Calculated properties

r2SCAN with spin–orbit coupling gives kermesite (OS₂Sb₂) in P1̄ a undoped Seebeck coefficient (900 K) of -572 μV/K.

AM05 gives Ga₃In₂P₃Se₃ in Pmm2 (using the In₂Ga₃P₃S₃ cell parameters) a calculated smallest direct gap of 0.580 eV.

DFT (r2SCAN) gives VPd12 in Im-3 a density of 11.15 g/cm³, an energy above competing phases of 78 meV/atom, a cohesive energy of 4.18 eV/atom and a states at Fermi level of 1.18 per eV per atom.

HSE06 with spin–orbit coupling gives electrons in CsLi2(OH)3 in P21/m a Seebeck coefficient at 600 K (doping 1e+18 per cm³) of -496 μV/K, a Seebeck coefficient at 600 K (doping 1e+19 per cm³) of -300 μV/K and a Seebeck coefficient at 600 K (doping 1e+20 per cm³) of -126 μV/K.

DFT (r2SCAN) gives CaPt₂Si₄ in Pnma a states at Fermi level with spin-orbit coupling of 0.10 per eV per atom and a cohesive energy with spin-orbit coupling of 5.04 eV/atom.

hybrid DFT (HSE06) gives Br₆RuTi in P3̄1m a calculated smallest direct gap of 1.582 eV.

hybrid DFT (HSE06) gives boron interstitial migration in FOY in R3̄m (rhombohedral, triply positive) (remark: In r2SCAN a form with the displaced host atom further from the guest, or the host further rearranged, lies up to 0.2 eV below the lowest compact form; In r2SCAN the search met a form with two or more host atoms on other elements' sites, 1.2 eV under the path's top) a migration barrier (within the (0 0 1) plane) of 1.00 eV.

DFT (r2SCAN) predicts that SrCu3Ge in P4/nmm has a plasma frequency of 4.88 eV, a rms Fermi velocity of 5.74 ×10⁵ m/s, a resistivity times mean free path of 13.2 ×10⁻¹⁶ Ω m², a lowest plasma frequency of 4.15 eV, a highest plasma frequency of 6.08 eV and a resistivity times mean free path along best axis of 9.87 ×10⁻¹⁶ Ω m².

DFT (r2SCAN) gives Cl₆Cs₂InLi in P3̄m1 a hole mass (harmonic mean over directions) of 1.993 m_e.

hybrid DFT (HSE06) predicts that BGd₂I₅Sc₂ in C2/m has a calculated band gap of 0.29 eV.

r2SCAN+rVV10 predicts that Cl₄F₂PbRb₂ in C2/m has a mean Bader charge (Rb) of 0.89 e, a mean Bader charge (Pb) of 2.02 e, a mean Bader charge (Cl) of -0.59 e and a mean Bader charge (F) of -0.72 e.

r2SCAN+rVV10 predicts that PSSb₂Sr₆ in P2₁/c has an electrons per atom (filled shells, Sb 5s) of 1.8, a band centre from the Fermi level (filled shells, Sb 5s) of -9.19 eV, an electrons per atom (filled shells, Sb 5p) of 4.9, a band centre from the Fermi level (filled shells, Sb 5p) of -2.30 eV, an electrons per atom (filled shells, P 3p) of 5.0 and a band centre from the Fermi level (filled shells, P 3p) of -2.30 eV.

hybrid DFT (HSE06) predicts that C₂LaLiN₄ in P2₁/m has a calculated least direct gap of 4.37 eV and a calculated band gap with spin-orbit coupling of 4.27 eV.

r2SCAN+rVV10 with HSE06 band edges predicts that Cr on Mo's site in 3R-MoSeS in R3m (in the growth that favours it most) has a formation energy with Fermi level in mid gap of 0.93 eV.

DFT (PBEsol) gives Ca₂Ni₂V in C2/m a formation energy of 0.09 eV per atom.

DFT (r2SCAN) gives AgAlLa in Imm2 an elastic constant (C11) of 123 GPa, an elastic constant (C12) of 39.2 GPa, an elastic constant (C13) of 44.2 GPa, an elastic constant (C22) of 93.3 GPa, an elastic constant (C23) of 47.2 GPa and an elastic constant (C33) of 88.7 GPa.